Crystal; Symmetry; Method; Wavelength (dip in reflectance) [nm]; Reflectance (dip in reflectance) [%]
Y₂NiGa; P4/mmm, no. 123; r2SCAN; 440; 46
SrMnNiP₂; I4̄m2, no. 119; r2SCAN; 490; 32
Ca₃Pt₂Zn₂As₄; P3̄m1, no. 164; r2SCAN; 560; 29
Lu₂OsAg; Fm3̄m, no. 225; r2SCAN; 490; 42
MgPt2Zn5; Immm; r2SCAN; 410; 49
BaLaZn₂Si₂; P3̄m1, no. 164; r2SCAN; 490; 38
InBi; F-43m; r2SCAN+rVV10; 480; 36
Hf₃Zr₄; P6₃/m, no. 176; r2SCAN; 700; 57
Mg₈NiRh₂; C2/m, no. 12; r2SCAN; 520; 55
Mg₂NiPdGa₄; Amm2, no. 38; r2SCAN; 580; 53
SrCaPt₂Zn₂; P3̄m1, no. 164; r2SCAN; 390; 43
Y7Ge3N2; Cmmm; r2SCAN; 580; 38